- PbCd₃Se₃Te (Pmm2, #25): HSE06 calculated lowest direct bandgap 2.240 eV
- GeHfO₃ (R3m, #160): WC calculated lowest direct bandgap 3.599 eV